## Ge6Si5C5 (Cm)
DFT (PBEsol) results
volume: 14.5 Å³ per atom

## La₄As₃ (I4̄3d)
r²SCAN+rVV10 results
density: 6.70 g/cm³
energy above competing phases: 22 meV/atom
cohesive energy: 5.27 eV/atom
states at Fermi level: 1.07 per eV per atom

## monoclinic Ga₂S₃ (Cc), Sn incorporated on the Ga sublattice (SnGa), position 4a, x/a = 0, y/b = 0.07, z/c = 0
HSE06 hybrid DFT results
transition level above valence band (+1/0): 1.86 eV
transition level below conduction band (+1/0): 1.09 eV
transition level above valence band (0/-1): 1.95 eV
transition level below conduction band (0/-1): 1.00 eV

## MoAs₂ (C2/m), +4.5% axial strain along [001] at fixed cross-section
r2SCAN meta-GGA results
remark: without LO-TO splitting
highest zone-center phonon: 284 cm⁻¹

## Sr2MgAu3Zn4 (P-4m2)
r2SCAN meta-GGA results
mean Bader basin volume (Sr): 19.2 Å³
mean Bader basin volume (Mg): 8.0 Å³
mean Bader basin volume (Au): 29.9 Å³
mean Bader basin volume (Zn): 19.4 Å³

## HfCoZnAl (F-43m)
r2SCAN meta-GGA results
permittivity at 633 nm (ε1): 7.7
permittivity at 633 nm (ε2): 20

## Hf₃TaC₄ (Pm3̄m)
r2SCAN meta-GGA results
bulk modulus: 270 GPa

## YSc₂Ir (Pnma)
r2SCAN meta-GGA results
magnetisation: 0.034 T
spin polarisation at Fermi level: -11 %